{"compound": "PdHf18Sn5O48", "space_group": "C2, #5", "method": "B3LYP", "volume of the unit cell (144 atoms) [Å³]": 1788, "volume per atom [Å³]": 12.42}
{"compound": "tetragonal HfO2", "method": "DFT (PBE)", "volume of the unit cell (Z = 2) [Å³]": 68.02}
{"compound": "NbW3", "space_group": "P4/mmm", "method": "HSE06 hybrid DFT", "volume of the unit cell (Z = 1) [Å³]": 64.90, "volume per atom [Å³]": 16.23}
{"compound": "Si4O7S2", "space_group": "P1, #1", "method": "r2SCAN meta-GGA", "volume of the unit cell [Å³]": 214.4, "number of atoms in the cell": 13}
{"compound": "Ta3NbN4", "space_group": "C2/c, #15", "method": "PET-OMat-S (machine-learned potential)", "volume of the unit cell [Å³]": 345.4, "number of atoms in the cell": 32}
{"compound": "Al4SnSb2Te", "space_group": "I-4", "method": "r2SCAN+rVV10", "volume of the unit cell (16 atoms) [Å³]": 473.8}
{"compound": "Sm2Co3Al9", "space_group": "Cmcm, #63", "method": "DFT (PBE)", "volume of the unit cell [Å³]": 905.5, "number of formula units Z": 4}
{"compound": "alpha′-Ag3In", "space_group": "Pm-3m", "method": "HISS", "volume of the unit cell (4 atoms) [Å³]": 74.28}